Simulation summary

Within r²SCAN, L21 InNi2Sc is found to have a d_NN(Ni–In) of 2.69 Å and a d_NN(Sc–Ni) of 2.69 Å. Within r²SCAN, FrLu3F10 (space group P3m1) is found to have a francium electric field gradient (V_zz) of -7.12 ×10²¹ V/m², a η_Q(Fr) of 0.00, a lutetium electric field gradient (V_zz) of -2.25 ×10²¹ V/m², a η_Q(Lu) of 0.57, an absolute value of eQV_zz/h at the lutetium nucleus of 189 MHz and a highest zero-field quadrupole resonance frequency of the Lu nuclei of 39.2 MHz. Within MACE-MPA-0 (machine-learned potential), orthorhombic Cd3CaO4 (space group No. 65) is found to have a ΔE_f of -1.65 eV atom⁻¹. a-Si0.6La0.4O1.31N0.33/4H-SiC was studied in r²SCAN with hybrid band edges (remark: a learned potential made the glass), where its valence band offset (4H-SiC relative to Si0.6La0.4O1.31N0.33) equals 1.36 eV. Within r²SCAN+rVV10, an orthorhombic CdBa2Sb2(130) slab (space group No. 36) is found to have a γ_surf of 0.60 J m-2. Fr2LiH3 (space group Cmcm) was studied in r²SCAN+rVV10, where its d_NN(Li–H) equals 1.91 Å and its d_NN(Fr–H) equals 3.08 Å. Sc2C (space group P-3m1) was studied in HSE12, where its density of states within about 0.4 eV of the Fermi energy equals 0.468 states/eV per atom. Pt5Zn (space group Cmmm) was studied in r²SCAN, where its N(E_F) including spin-orbit coupling equals 0.82 per eV per atom and its cohesive energy E_c including the spin-orbit interaction equals 4.78 eV atom⁻¹. Within TASK, Cd3HgO4 (space group Pm-3m) is found to have a density of states within about 0.2 eV of the Fermi energy of 0.090 states/eV per atom. monoclinic ThB12H12 (space group No. 9) was studied in HSE06, where its calculated E_g^dir equals 1.06 eV and its calculated E_g (with SOC) equals 0.89 eV. Within r²SCAN + SOC, hole carriers in monoclinic Li5SbO5 (space group No. 12) is found to have a thermoelectric power at 600 K and a carrier density of 1e+18 cm⁻³ of 827 μV K⁻¹, a thermoelectric power at 600 K and a carrier density of 1e+19 cm⁻³ of 629 μV K⁻¹, a thermoelectric power at 600 K and a carrier density of 1e+20 cm⁻³ of 431 μV K⁻¹ and a thermoelectric power at 600 K and a carrier density of 1e+21 cm⁻³ of 240 μV K⁻¹. monoclinic BiLa4Sb2N2 (space group No. 12) was studied in r²SCAN+rVV10, where its 2p orbital population per N atom (occupied states) equals 3.8 and its normalized first moment of the occupied N 2p projected density of states about E_F equals -2.27 eV. Within LAK, Au3Cu (space group I4/mmm) is found to have a calculated band-gap energy of 0.00 eV. Experiment gives Au3Cu (ordered L1_2, Pm-3m) a band gap of 0 eV (metallic, no gap). a monoclinic Cd2PbSe3(010) slab (space group No. 15) (12.3 Å film) was studied in PBEsol, where its γ_surf equals 0.34 J m-2. Within r²SCAN, monoclinic MgLiNa2B6C6 (space group No. 8) is found to have a net magnetic moment μ of 0.00 Bohr magnetons per atom. hexagonal KAs4O6I (space group No. 191) was studied in r²SCAN+rVV10, where its 3p orbital population per K atom (occupied states) equals 6.0, its K 3p-band center vs. VBM (occupied states) equals -12.56 eV, its 4s orbital population per As atom (occupied states) equals 1.4, its As 4s-band center vs. VBM (occupied states) equals -7.96 eV, its 4p orbital population per As atom (occupied states) equals 1.8 and its As 4p-band center vs. VBM (occupied states) equals -4.94 eV. trigonal TaMgO3 (space group No. 165) was studied in r²SCAN, where its ΔE_f equals -2.94 eV atom⁻¹. Within r²SCAN, neutral C in an interstitial position (C_i) in orthorhombic RhIrSr6 (space group No. 38) (24-atom cell) is found to have a greatest distance moved by any host atom of 0.706 Å. TaMo5 (space group P2/m) was studied in CHGNet 0.3.0 (machine-learned potential), where its V/N equals 16.2 A^3/atom. hexagonal TaLiO2 (space group No. 194) was studied in TPSS, where its hole effective mass (harmonic mean over directions) equals 0.674 m₀. tetragonal Al2PdIr2CoTi2 (space group No. 115) was studied in r²SCAN, where its net magnetic moment μ equals 0.00 Bohr magnetons per atom. Within PBEsol, tetragonal Mg4K2Cs2SbP3 (space group No. 107) (on the lattice of Cs2K2Mg4SbAs3) is found to have a minimum optical phonon frequency ω_min at the Γ point (imaginary modes negative) of 43.97 cm-1. Within r²SCAN + SOC, CB electrons in monoclinic Y3ONS2 (space group No. 12) is found to have a thermoelectric power at 900 K and a carrier density of 1e+18 cm⁻³ of -698 μV K⁻¹, a thermoelectric power at 900 K and a carrier density of 1e+19 cm⁻³ of -500 μV K⁻¹, a thermoelectric power at 900 K and a carrier density of 1e+20 cm⁻³ of -303 μV K⁻¹ and a thermoelectric power at 900 K and a carrier density of 1e+21 cm⁻³ of -126 μV K⁻¹. Within r²SCAN+rVV10, rhombohedral V2MnSe4S2 (space group No. 160) is found to have a saturation magnetization of 0.20 T and a spin polarization ratio at the Fermi level of 78 %.